[r2SCAN+D3(BJ)] TaWMo2S8 [P3m1, trigonal]: frequency of the lowest Γ-point optical mode (negative values denote imaginary frequencies) = 18.21 cm-1
[r²SCAN] CaBiSbO6 [P-31c, trigonal]: B0 = 100 GPa
[HSE] La6IrO12 [R-3], +3% biaxial strain in the (0001) plane: computed band-gap energy = 2.21 eV
[r2SCAN+U+rVV10] CdFe2Br8 [C2/m, monoclinic]: formation energy = -0.71 eV per atom
[MACE-MPA-0 (machine-learned potential)] CaVNiAs2 [I-4m2]: B0 = 58 GPa
[r²SCAN] EuGeRuO6 [P312, trigonal]: largest sphere-integrated spin magnetisation = 6.05 μB
[r²SCAN] PtCuSi [F-43m, cubic]: cell volume per atom = 14.6 A^3/atom
[r2SCAN+U] HgCrF5 [C2/c, monoclinic]: valence-band separation Ev1 − Ev2 within the VBM spin channel = 0.06 eV